DFT results

Zn3STe2 (Cc, #9) was studied in DFT (r2SCAN), where its mean electronic relative permittivity equals 7.180 and its long-wavelength refractive index (mean over directions) equals 2.680.